Simulation summary

| formula | space group | case | method | result |
|---|---|---|---|---|
| cassiterite (tin(IV) oxide) | - | -3% [001] uniaxial strain, lateral dimensions fixed | rigid-ion Morse (force field) | softest optical mode frequency at q = 0 (negative if unstable) 157.8 1/cm |
| La2Mn2Al2C | C2/m, no. 12 | - | MS0 | magnetic moment per atom 0.8 μ_B/atom |
| Ti5C2N3 | Immm, no. 71 | -3% biaxial strain parallel to (001) | DFT (r2SCAN) | V/N 9 Å^3/atom |
| CrPt6Ag | P4/mmm, no. 123 | - | DFT (r2SCAN) | NN Cr–Pt separation 2.73 Å; minimum Pt–Pt interatomic distance 2.73 Å; NN Pt–Ag separation 2.78 Å |
| La3InGa2 | P4/mmm, no. 123 | - | DFT (r2SCAN) | electronic DOS at the Fermi energy 0.44 per eV per atom |
| Ba2Pd6ZnGa | C2/m, no. 12 | - | DFT (r2SCAN) | electronic DOS at the Fermi energy 0.30 per eV per atom |
| HfCu7Al5 | Imm2 | - | DFT (r2SCAN) | lightness in the CIE L*a*b* color space 81; CIELAB a* 1; colour coordinate b* 2; C* (CIELAB color) 2 |
| LiCdBO3 | P-1 | - | DFT (r2SCAN) | stiffness matrix element C45 -6.0 GPa; stiffness matrix element C46 9.2 GPa; stiffness matrix element C56 -3.2 GPa |